Simulation summary

SnZr4S10 (C2/m, monoclinic); rev-vdW-DF2; mh* (harmonic average over directions) 0.719 m_e
Cd3SSeTe (Imm2, orthorhombic); PBEsol (remark: doubtful: it relaxed to a cell whose proportions differ from the given one's by over 8%); mh* (harmonic average over directions) 0.146 m_e
GaKSiS4 (I-4, tetragonal); LDA; mh* (harmonic average over directions) 1.612 m_e; Voigt–Reuss–Hill shear modulus 16.29 GPa; Young's modulus (Voigt–Reuss–Hill average) 41.16 GPa; C11 60.64 GPa; C12 17.11 GPa
AuGaSe2O8 (C2/m); r2SCAN+D4 (remark: doubtful); mh* (harmonic average over directions) 4.174 m_e
AlGa2B2As5 (Cm, monoclinic), +1% equibiaxial strain in (010), other strain components zero; r2SCAN; mh* (harmonic average over directions) 0.201 m_e; elastic strain energy 2.831 meV/atom; ⟨σ∥⟩ (tension positive) 2.347 GPa
NaKRbFrOBr2 (Imm2, orthorhombic); r2SCAN (remark: doubtful); mh* (harmonic average over directions) 2.652 m_e
BaAsO3 (Fm-3m, cubic); HLE17 (remark: doubtful); mh* (harmonic average over directions) 0.769 m_e
Cu2Sc2Ba3O5S2 (I4/mmm, tetragonal), +1% equibiaxial strain in (110), other strain components zero; PBEsol; mh* (harmonic average over directions) 1.173 m_e; elastic strain energy 1.863 meV/atom; ⟨σ∥⟩ (tension positive) 2.084 GPa
VKCl6 (R-3, rhombohedral); r2SCAN (remark: doubtful); mh* (harmonic average over directions) 2.515 m_e
Li2MgCl4 (Cmmm); r2SCAN (remark: doubtful); mh* (harmonic average over directions) 1.478 m_e
Na3AlF6 (sodium aluminum fluoride) (I4/mmm, tetragonal), at a pressure of 20 GPa; HSE06 (remark: doubtful); mh* (harmonic average over directions) 4.503 m_e
ordered Al0.5In1.5SSe2 (Cm, monoclinic); LMBJ (remark: doubtful); mh* (harmonic average over directions) 0.647 m_e